{"formula": "LiBO2", "sg": "No. 4", "xc": "HSE06, on the structure from r2SCAN", "electronic contribution to the relative permittivity at the HSE06 level": 2.43}
{"formula": "WS2", "sg": "P31m", "xc": "HSE06, on the structure from r2SCAN+rVV10", "electronic contribution to the relative permittivity at the HSE06 level": 15.92, "measured": "WS2 (3R, R3m): electronic permittivity = 6.8 (along c, from reflectance at 0.83 um, at liquid-nitrogen temperature)"}